r2SCAN predicts that Hf$_3$TaC$_4$ in #12 has a cell volume (Z = 2) of 193.4 Å³. PBEsol predicts that Sr6AsP3 in Cm has a cell volume of 601.9 Å³ and a number of formula units Z of 2.